Computed values

In4AlN5 in C2/m
functional: PBEsol
unit cell volume: 235.2 Å³
number of atoms in the cell: 20
volume per atom: 11.76 Å³

CrTiO$_{4}$ in Cmmm, No. 65
functional: r²SCAN
volume of the unit cell (12 atoms): 119.9 Å³